Q: What does r2SCAN+rVV10 give for C10H13Cl2N3O4 in P-1?
A: The conventional cell volume (64 atoms) is 617.0 Å³.

Q: What does DFT-LDA give for C2MoSiTi2 in P-6m2, no. 187?
A: The cell volume is 137.6 Å³ and the number of formula units Z is 2.

Q: What does r2SCAN+U+rVV10 give for CuHO5Si2 in P-1, no. 2?
A: The cell volume is 219.8 Å³ and the number of formula units Z is 2.

Q: What does HSE give for B3AlNP3 in Amm2?
A: The volume of the unit cell (16 atoms) is 186.4 Å³ and the volume per atom is 11.65 Å³.

Q: What does GGA-PBEsol give for C5Pb2Si3 in R3m, no. 160?
A: The unit cell volume (hexagonal axes, 30 atoms) is 395.6 Å³.

Task: estimate the GGA-PBEsol result for Ba3Pb4 in Immm, no. 71.
Answer: cell volume (14 atoms) 550.6 Å³

Q: What does rVV10 give for BiAlSb2S6 in R3m?
A: The unit cell volume (hexagonal axes) is 718.3 Å³, the number of atoms in the cell is 30 and the volume per atom is 23.94 Å³.

Q: What does GGA-PBEsol give for Sn3SiGe2N8 in Cm?
A: The unit cell volume (28 atoms) is 316.4 Å³ and the volume per atom is 11.30 Å³.

Q: What does DFT-LDA give for ZrPdCuIn in F-43m?
A: The unit cell volume (16 atoms) is 259.5 Å³.

Task: estimate the MACE-MPA-0 (machine-learned potential) result for Cu4HfMgZn2 in P4/mmm, no. 123.
Answer: conventional cell volume (Z = 1) 115.6 Å³ and volume per atom 14.45 Å³

Task: estimate the r²SCAN result for Be2C7Si2Zr4 in P-3m1, no. 164.
Answer: conventional cell volume (Z = 1) 169.7 Å³

Task: estimate the GGA-PBEsol result for HfReP in P-62m.
Answer: unit cell volume 134.8 Å³ and number of formula units Z 3

Q: What does SevenNet-0 (machine-learned potential) give for CuMoRu5W in Amm2, no. 38?
A: The unit cell volume (16 atoms) is 228.8 Å³.

Q: What does GFN1-xTB (tight binding) give for w-indium nitride?
A: The cell volume V is 69.65 Å³ and the number of formula units Z is 2.

Task: estimate the r²SCAN result for HfSnPt2S8 in C2/m.
Answer: unit-cell volume (Z = 2) 521.5 Å³

Task: estimate the GGA-PBEsol result for Al3C3Sc in P63/mmc, no. 194.
Answer: unit cell volume (14 atoms) 161.2 Å³